First-principles data

* cobalt indium titanium sulfide CoInTiS3 [P21/m]: r2SCAN+rVV10 hull distance 87 meV atom⁻¹, atomization energy per atom 4.58 eV atom⁻¹, mass density 4.45 g/cc
* zirconium titanium oxide ZrTi2O6 [Cm], at 5 GPa: r²SCAN lowest ω_opt(Γ) (< 0 if imaginary) 115.0 cm-1, average ε∞ 5.403, static refractive index n(0) averaged over directions 2.324
* intermetallic TaVPt2 [Cmmm]: r²SCAN (remark: The state that began with all its spins parallel has lost its moments, and lies 92 meV per spin above this order in r2SCAN, which is far less than parallel spins do in the model. So its spins don't follow the model, and none of these values can be relied on) TMF 767 K, asymptotic Curie temperature -671 K, magnon bandwidth W 283 meV
* intermetallic BaCaPb [Pnma], at 300 K: r²SCAN percentage ratio of third-order to harmonic forces under classical thermal sampling 20, percentage contribution of four-phonon processes to the scattering of heat-carrying phonons 25, percentage contribution of tunneling to thermal conductivity 4
* Dy6IO12 [R-3]: r²SCAN hull distance 0.0 meV atom⁻¹, mass density 8.23 g/cc, spin-orbit-corrected formation energy per atom -3.190 eV atom⁻¹
* intermetallic Sr3Au8Bi [R3m]: r²SCAN interband ε2 averaged over 800–2500 nm 54
* Ga2Te5 [C2/m], sheet, 1 layer: r2SCAN+D4 energy of cleavage 0.26 J/m²
* Ba8Au5Ge [I-4]: r²SCAN mean Bader basin volume V_Bader of Ba 31.0 Å3, mean Bader basin volume V_Bader of Au 43.9 Å3, mean Bader basin volume V_Bader of Ge 46.0 Å3